Calculations on CrVO4 (chromium(III) vanadate) (Cmmm) with RPBE yield a unit cell volume (Z = 2) of 119.9 Å³.
Calculations on Y3IrGa3Si2 (P-62m) with DFT-r2SCAN yield a unit cell volume (Z = 1) of 172.4 Å³.